Q: What does HSE06 + spin-orbit coupling give for electron transport in Rh6Sn5B2 in P-62m?
A: The Seebeck coefficient (1e+18 cm⁻³ doping, 300 K) is 5 μV/K, the Seebeck coefficient (1e+19 cm⁻³ doping, 300 K) is 5 μV/K, the Seebeck coefficient (1e+20 cm⁻³ doping, 300 K) is 4 μV/K and the Seebeck coefficient (1e+21 cm⁻³ doping, 300 K) is -1 μV/K.

Task: estimate the HSE06 + spin-orbit coupling result for electrons in Cu2CdSnTe2Se2 in Fmm2.
Answer: Seebeck coefficient (1e+18 cm⁻³ doping, 300 K) -270 μV/K, Seebeck coefficient (1e+19 cm⁻³ doping, 300 K) -127 μV/K and Seebeck coefficient (1e+20 cm⁻³ doping, 300 K) -40 μV/K